First-principles data

ZrPd5Al in P4/mmm
functional: r2SCAN
formation energy: -0.80 eV/atom

Tl5I5Br in C2/m
functional: r2SCAN+rVV10
density of states at the Fermi level: 0.37 per eV per atom

FeRh2In in P4/mmm, no. 123, -4.5% uniaxial strain along [100], other dimensions held
functional: HSE06
net magnetization: 1.27 μB/atom

Ba2C2At in C2/c, no. 15
functional: r2SCAN+rVV10
main component V_zz of the EFG tensor at At: 9.81 ×10²¹ V/m²
EFG asymmetry (At): 0.69